First-principles data

Calculations on titanium osmium silicide (Ti2Os3Si) in P-3m1 with DFT (r2SCAN) yield a unit cell volume of 83.34 Å³ and a number of atoms in the cell of 6.